Hf2Si [I4/mcm] was studied in r2SCAN, where its dω/dP of the highest-frequency phonon equals 3.2 cm-1/GPa, its Grüneisen parameter γ_i of the highest-wavenumber mode equals 1.35, its min. Grüneisen γ (modes ≥ 50 cm-1) equals 1.0 and its K_0 equals 147 GPa.

ErRhSn [P-62m] was studied in r2SCAN, where its dω/dP of the highest-frequency phonon equals 3.1 cm-1/GPa, its Grüneisen parameter γ_i of the highest-wavenumber mode equals 2.02, its min. Grüneisen γ (modes ≥ 50 cm-1) equals 1.1 and its K_0 equals 120 GPa.